First-principles data

Within r²SCAN+rVV10, amorphous SiC1.207N1.241 (density 2.783 g/cm³) (remark: a learned potential made the glass; this method failed its lab check; its conductivities tend to be low) is found to have an Allen-Feldman thermal conductivity at 300 K of 1.34 W/(m·K) and an α(300 K) of 0.661 mm²/s.

amorphous SiN (density 2.854 g/cm³) was studied in r²SCAN+rVV10 (remark: a learned potential made the glass; this method failed its lab check; its conductivities tend to be low), where its Allen-Feldman thermal conductivity at 300 K equals 1.26 W/(m·K) and its α(300 K) equals 0.625 mm²/s.

amorphous Si40.6O16N43.4 was studied in r²SCAN+rVV10 (remark: a learned potential made the glass; this method failed its lab check; its conductivities tend to be low), where its Allen-Feldman thermal conductivity at 300 K equals 1.29 W/(m·K) and its α(300 K) equals 0.644 mm²/s.

amorphous tantalum titanium oxide (Ta0.61Ti0.39O2.305) was studied in r²SCAN+rVV10 (remark: a learned potential made the glass; this method failed its lab check; its conductivities tend to be low), where its Allen-Feldman thermal conductivity at 300 K equals 0.783 W/(m·K) and its α(300 K) equals 0.333 mm²/s.

Within r²SCAN+rVV10, amorphous hafnium tantalum oxide (Hf0.71Ta0.29O2.145) (remark: a learned potential made the glass; this method failed its lab check; its conductivities tend to be low) is found to have an Allen-Feldman thermal conductivity at 300 K of 0.829 W/(m·K) and an α(300 K) of 0.331 mm²/s.

Within r²SCAN+rVV10, amorphous Zn40Sn31Al19Ga10 oxide (remark: a learned potential made the glass; this method failed its lab check; its conductivities tend to be low) is found to have an Allen-Feldman thermal conductivity at 300 K of 0.813 W/(m·K) and an α(300 K) of 0.315 mm²/s.

Within r²SCAN+rVV10, amorphous Si-Mg-P-O (cation ratio Si:Mg:P = 84:10:6) (remark: a learned potential made the glass; this method failed its lab check; its conductivities tend to be low) is found to have an Allen-Feldman thermal conductivity at 300 K of 0.874 W/(m·K) and an α(300 K) of 0.507 mm²/s.

amorphous SiTe4 was studied in r²SCAN+rVV10 (remark: a learned potential made the glass; this method failed its lab check; its conductivities tend to be low), where its Allen-Feldman thermal conductivity at 300 K equals 0.112 W/(m·K) and its α(300 K) equals 0.104 mm²/s.

Within r²SCAN+rVV10, amorphous hafnium aluminum oxide (Hf0.67Al0.33O1.835) (remark: a learned potential made the glass; this method failed its lab check; its conductivities tend to be low) is found to have an Allen-Feldman thermal conductivity at 300 K of 0.849 W/(m·K) and an α(300 K) of 0.335 mm²/s.